Computed values

When Sr₂₄YIr₇O₄₈ (P1̄) is calculated with DFT (r2SCAN) (remark: the magnetic order is undecided), the magnetic moment is 3.92 μB/formula unit.
We ran r2SCAN+U on Cs₂Cu₃FeF₁₂ (C2/m) and found that its magnetic moment is 3.00 μB/formula unit.